When Cu₂CdGeSe₂S₂ (Fmm2) is calculated with r²SCAN, the vibrational entropy (50 K) is 41.6 J/(mol K), the vibrational entropy (100 K) is 107.2 J/(mol K), the vibrational entropy (200 K) is 212.0 J/(mol K), the vibrational entropy (298 K) is 284.0 J/(mol K), the vibrational entropy (600 K) is 417.6 J/(mol K) and the vibrational entropy (1000 K) is 518.4 J/(mol K).

When Y₃BiRu₄O₁₄ (R3̄m) is calculated with r²SCAN, the vibrational entropy (50 K) is 29 J/(mol K), the vibrational entropy (100 K) is 106 J/(mol K), the vibrational entropy (200 K) is 282 J/(mol K), the vibrational entropy (298 K) is 436 J/(mol K), the vibrational entropy (600 K) is 770 J/(mol K) and the vibrational entropy (1000 K) is 1038 J/(mol K).

We ran r²SCAN+rVV10 on GaTeS₃ (P2₁/c) and found that its vibrational entropy (50 K) is 26.0 J/(mol K), its vibrational entropy (100 K) is 64.0 J/(mol K), its vibrational entropy (200 K) is 124.5 J/(mol K), its vibrational entropy (298 K) is 168.0 J/(mol K), its vibrational entropy (600 K) is 250.5 J/(mol K) and its vibrational entropy (1000 K) is 313.0 J/(mol K).

When Mn₂Pt₂O₇ (Fd3̄m) is calculated with r²SCAN+U, the vibrational entropy (50 K) is 11 J/(mol K), the vibrational entropy (100 K) is 47 J/(mol K), the vibrational entropy (200 K) is 132 J/(mol K), the vibrational entropy (298 K) is 206 J/(mol K), the vibrational entropy (600 K) is 368 J/(mol K) and the vibrational entropy (1000 K) is 502 J/(mol K).

We ran r²SCAN+rVV10 on BaGeAs2 (I-42d) and found that its vibrational entropy (50 K) is 28.8 J/(mol K), its vibrational entropy (100 K) is 68.8 J/(mol K), its vibrational entropy (200 K) is 126.0 J/(mol K), its vibrational entropy (298 K) is 163.2 J/(mol K), its vibrational entropy (600 K) is 231.2 J/(mol K) and its vibrational entropy (1000 K) is 281.6 J/(mol K).

When Sr₃MnN₃ (P6₃/m) is calculated with r²SCAN, the vibrational entropy (50 K) is 17.5 J/(mol K), the vibrational entropy (100 K) is 60.2 J/(mol K), the vibrational entropy (200 K) is 136.5 J/(mol K), the vibrational entropy (298 K) is 192.5 J/(mol K), the vibrational entropy (600 K) is 304.5 J/(mol K) and the vibrational entropy (1000 K) is 392.0 J/(mol K).

When Sc₂SbTe (P6₃/mmc) is calculated with r²SCAN+rVV10, the vibrational entropy (50 K) is 15.6 J/(mol K), the vibrational entropy (100 K) is 50.4 J/(mol K), the vibrational entropy (200 K) is 106.0 J/(mol K), the vibrational entropy (298 K) is 142.8 J/(mol K), the vibrational entropy (600 K) is 210.8 J/(mol K) and the vibrational entropy (1000 K) is 261.2 J/(mol K).

When Tl2HfSe3 (P21/m) is calculated with r²SCAN+rVV10, the vibrational entropy (50 K) is 67.2 J/(mol K), the vibrational entropy (100 K) is 139.2 J/(mol K), the vibrational entropy (200 K) is 231.6 J/(mol K), the vibrational entropy (298 K) is 289.2 J/(mol K), the vibrational entropy (600 K) is 392.4 J/(mol K) and the vibrational entropy (1000 K) is 468.6 J/(mol K).

When ZrGeSb (P4/nmm) is calculated with r²SCAN, the vibrational entropy (50 K) is 8.7 J/(mol K), the vibrational entropy (100 K) is 34.2 J/(mol K), the vibrational entropy (200 K) is 76.2 J/(mol K), the vibrational entropy (298 K) is 104.1 J/(mol K), the vibrational entropy (600 K) is 155.1 J/(mol K) and the vibrational entropy (1000 K) is 193.2 J/(mol K).

When BiMgIO6 (P312) is calculated with r²SCAN, the vibrational entropy (50 K) is 15.3 J/(mol K), the vibrational entropy (100 K) is 47.7 J/(mol K), the vibrational entropy (200 K) is 114.3 J/(mol K), the vibrational entropy (298 K) is 174.6 J/(mol K), the vibrational entropy (600 K) is 307.8 J/(mol K) and the vibrational entropy (1000 K) is 416.7 J/(mol K).

When Ca₂GaNbO₆ (P2₁/c) is calculated with r²SCAN, the vibrational entropy (50 K) is 7 J/(mol K), the vibrational entropy (100 K) is 39 J/(mol K), the vibrational entropy (200 K) is 119 J/(mol K), the vibrational entropy (298 K) is 189 J/(mol K), the vibrational entropy (600 K) is 341 J/(mol K) and the vibrational entropy (1000 K) is 463 J/(mol K).

When Ni(C₂H₈N₂)(C₂O₄) (C2/m) is calculated with r²SCAN+rVV10, the vibrational entropy (50 K) is 15 J/(mol K), the vibrational entropy (100 K) is 53 J/(mol K), the vibrational entropy (200 K) is 131 J/(mol K), the vibrational entropy (298 K) is 200 J/(mol K), the vibrational entropy (600 K) is 370 J/(mol K) and the vibrational entropy (1000 K) is 542 J/(mol K).

When AgMgF₆ (P1̄) is calculated with r²SCAN, the vibrational entropy (50 K) is 13.6 J/(mol K), the vibrational entropy (100 K) is 50.4 J/(mol K), the vibrational entropy (200 K) is 128.0 J/(mol K), the vibrational entropy (298 K) is 189.6 J/(mol K), the vibrational entropy (600 K) is 316.0 J/(mol K) and the vibrational entropy (1000 K) is 415.2 J/(mol K).

We ran r²SCAN+rVV10 on ordered CuInTe₁.₅S₀.₅ (C2) and found that its vibrational entropy (50 K) is 28.0 J/(mol K), its vibrational entropy (100 K) is 68.0 J/(mol K), its vibrational entropy (200 K) is 125.6 J/(mol K), its vibrational entropy (298 K) is 162.8 J/(mol K), its vibrational entropy (600 K) is 230.8 J/(mol K) and its vibrational entropy (1000 K) is 281.6 J/(mol K).

When potassium diselenide (K₂Se₂) (P6̄2m) is calculated with r²SCAN+rVV10, the vibrational entropy (50 K) is 30.8 J/(mol K), the vibrational entropy (100 K) is 76.8 J/(mol K), the vibrational entropy (200 K) is 137.2 J/(mol K), the vibrational entropy (298 K) is 175.6 J/(mol K), the vibrational entropy (600 K) is 244.0 J/(mol K) and the vibrational entropy (1000 K) is 294.8 J/(mol K).

We ran r²SCAN on SrPtAs (P6₃/mmc) and found that its vibrational entropy (50 K) is 23.1 J/(mol K), its vibrational entropy (100 K) is 57.0 J/(mol K), its vibrational entropy (200 K) is 102.3 J/(mol K), its vibrational entropy (298 K) is 130.8 J/(mol K), its vibrational entropy (600 K) is 182.4 J/(mol K) and its vibrational entropy (1000 K) is 220.5 J/(mol K).

We ran r²SCAN on SrSc₄Si₅O₁₇ (P2₁/m) and found that its vibrational entropy (50 K) is 19 J/(mol K), its vibrational entropy (100 K) is 86 J/(mol K), its vibrational entropy (200 K) is 256 J/(mol K), its vibrational entropy (298 K) is 416 J/(mol K), its vibrational entropy (600 K) is 783 J/(mol K) and its vibrational entropy (1000 K) is 1099 J/(mol K).

We ran r²SCAN+U+rVV10 on NH₄Co(HCO₂)Cl₂ (C2/c) and found that its vibrational entropy (50 K) is 20 J/(mol K), its vibrational entropy (100 K) is 65 J/(mol K), its vibrational entropy (200 K) is 148 J/(mol K), its vibrational entropy (298 K) is 209 J/(mol K), its vibrational entropy (600 K) is 338 J/(mol K) and its vibrational entropy (1000 K) is 452 J/(mol K).

When La2InGaO6 (P21/c) is calculated with r²SCAN, the vibrational entropy (50 K) is 16 J/(mol K), the vibrational entropy (100 K) is 60 J/(mol K), the vibrational entropy (200 K) is 153 J/(mol K), the vibrational entropy (298 K) is 228 J/(mol K), the vibrational entropy (600 K) is 384 J/(mol K) and the vibrational entropy (1000 K) is 507 J/(mol K).

When BaSnS₂ (P2₁/c) is calculated with r²SCAN+rVV10, the vibrational entropy (50 K) is 25.6 J/(mol K), the vibrational entropy (100 K) is 62.4 J/(mol K), the vibrational entropy (200 K) is 117.6 J/(mol K), the vibrational entropy (298 K) is 154.0 J/(mol K), the vibrational entropy (600 K) is 222.0 J/(mol K) and the vibrational entropy (1000 K) is 272.4 J/(mol K).

Experimentally, NbOCl3 (P42/mnm) has a standard entropy of 34 cal/(mol K) (298 K). We ran r²SCAN+rVV10 on niobium oxytrichloride (NbOCl₃) (P4̄2₁m) and found that its vibrational entropy (50 K) is 20.5 J/(mol K), its vibrational entropy (100 K) is 55.0 J/(mol K), its vibrational entropy (200 K) is 111.5 J/(mol K), its vibrational entropy (298 K) is 152.5 J/(mol K), its vibrational entropy (600 K) is 233.0 J/(mol K) and its vibrational entropy (1000 K) is 295.0 J/(mol K).

We ran r²SCAN on rubidium hexafluorotitanate (Rb₂TiF₆) (P6₃mc) and found that its vibrational entropy (50 K) is 43.2 J/(mol K), its vibrational entropy (100 K) is 109.8 J/(mol K), its vibrational entropy (200 K) is 210.6 J/(mol K), its vibrational entropy (298 K) is 283.5 J/(mol K), its vibrational entropy (600 K) is 427.5 J/(mol K) and its vibrational entropy (1000 K) is 539.1 J/(mol K).

When ZnMo₂O₄ (Fd3̄m) is calculated with r²SCAN+U, the vibrational entropy (50 K) is 7.7 J/(mol K), the vibrational entropy (100 K) is 30.8 J/(mol K), the vibrational entropy (200 K) is 84.7 J/(mol K), the vibrational entropy (298 K) is 133.0 J/(mol K), the vibrational entropy (600 K) is 238.7 J/(mol K) and the vibrational entropy (1000 K) is 324.1 J/(mol K).

When SrMn₂F₆ (C2/m) is calculated with r²SCAN+U, the vibrational entropy (50 K) is 27.0 J/(mol K), the vibrational entropy (100 K) is 81.0 J/(mol K), the vibrational entropy (200 K) is 181.8 J/(mol K), the vibrational entropy (298 K) is 256.5 J/(mol K), the vibrational entropy (600 K) is 404.1 J/(mol K) and the vibrational entropy (1000 K) is 516.6 J/(mol K).

We ran r²SCAN on ordered Hf₀.₂₅Ti₀.₇₅N (Cmmm) and found that its vibrational entropy (50 K) is 1.2 J/(mol K), its vibrational entropy (100 K) is 6.8 J/(mol K), its vibrational entropy (200 K) is 21.6 J/(mol K), its vibrational entropy (298 K) is 35.0 J/(mol K), its vibrational entropy (600 K) is 64.8 J/(mol K) and its vibrational entropy (1000 K) is 89.0 J/(mol K).

We ran r²SCAN on YAgGe (F4̄3m) and found that its vibrational entropy (50 K) is 15.3 J/(mol K), its vibrational entropy (100 K) is 44.4 J/(mol K), its vibrational entropy (200 K) is 87.9 J/(mol K), its vibrational entropy (298 K) is 116.1 J/(mol K), its vibrational entropy (600 K) is 167.4 J/(mol K) and its vibrational entropy (1000 K) is 205.2 J/(mol K).

When CuSc₅S₈ (F4̄3m) is calculated with r²SCAN, the vibrational entropy (50 K) is 28 J/(mol K), the vibrational entropy (100 K) is 105 J/(mol K), the vibrational entropy (200 K) is 265 J/(mol K), the vibrational entropy (298 K) is 384 J/(mol K), the vibrational entropy (600 K) is 613 J/(mol K) and the vibrational entropy (1000 K) is 790 J/(mol K).

Experimentally, Al (Fm-3m) has a standard entropy of 28.3 J/(mol K) (fcc, 298 K). When Al (Fm-3m) is calculated with r²SCAN, the vibrational entropy (50 K) is 0.8 J/(mol K), the vibrational entropy (100 K) is 5.3 J/(mol K), the vibrational entropy (200 K) is 16.3 J/(mol K), the vibrational entropy (298 K) is 24.8 J/(mol K), the vibrational entropy (600 K) is 41.2 J/(mol K) and the vibrational entropy (1000 K) is 53.7 J/(mol K).

We ran r²SCAN on strontium hexaaluminate (SrAl₁₂O₁₉) (P6₃mc) and found that its vibrational entropy (50 K) is 10 J/(mol K), its vibrational entropy (100 K) is 48 J/(mol K), its vibrational entropy (200 K) is 205 J/(mol K), its vibrational entropy (298 K) is 378 J/(mol K), its vibrational entropy (600 K) is 813 J/(mol K) and its vibrational entropy (1000 K) is 1190 J/(mol K).

When ScIn₂S₄ (Imma) is calculated with r²SCAN, the vibrational entropy (50 K) is 28.0 J/(mol K), the vibrational entropy (100 K) is 79.8 J/(mol K), the vibrational entropy (200 K) is 170.1 J/(mol K), the vibrational entropy (298 K) is 232.4 J/(mol K), the vibrational entropy (600 K) is 350.0 J/(mol K) and the vibrational entropy (1000 K) is 438.2 J/(mol K).

We ran r²SCAN on CdZn₂S₃ (Cc) and found that its vibrational entropy (50 K) is 24.0 J/(mol K), its vibrational entropy (100 K) is 66.0 J/(mol K), its vibrational entropy (200 K) is 137.4 J/(mol K), its vibrational entropy (298 K) is 189.6 J/(mol K), its vibrational entropy (600 K) is 289.2 J/(mol K) and its vibrational entropy (1000 K) is 364.8 J/(mol K).

We ran r²SCAN+U on AgCrO2F2 (P21/m) and found that its vibrational entropy (50 K) is 16.8 J/(mol K), its vibrational entropy (100 K) is 46.8 J/(mol K), its vibrational entropy (200 K) is 103.2 J/(mol K), its vibrational entropy (298 K) is 148.2 J/(mol K), its vibrational entropy (600 K) is 240.6 J/(mol K) and its vibrational entropy (1000 K) is 314.4 J/(mol K).